Simulation summary

With HSE06+D3, we obtain for a sheet of RhTeBr (space group C2/m) (3 layers) a cleaving energy of 0.3 J/m². Calculations on a two-dimensional (2D) nanosheet of MgTe (space group R-3m) (3 layers) with HSE06+D3 yield a cleaving energy of 0.2 J/m². With r²SCAN+rVV10, we obtain for a two-dimensional (2D) nanosheet of Mn2PbI6 (space group C2/m) (2 layers) a cleaving energy of 0.2 J/m². Calculations on a two-dimensional (2D) nanosheet of NbPo2H (space group R3m) (2 layers) with rev-vdW-DF2 yield a cleaving energy of 0.4 J/m².